DFT results

Task: estimate the RPA@r2SCAN result for monoclinic PdPtS₄ [P2/m].
Answer: excess enthalpy over a mechanical mixture of P3̄m1 PdS₂ and P3̄m1 PtS₂ -5.529 meV/atom